Formula & Symmetry & System & expt. & Functional & Calculated band gap Eg [eV] \\
\hline
Hg₆Cs₂S₇ & No. 102 & geometry: r2SCAN-rVV10 & band gap = 1.64 eV (direct) & DD-r2SCANH with spin-orbit coupling & 1.79 \\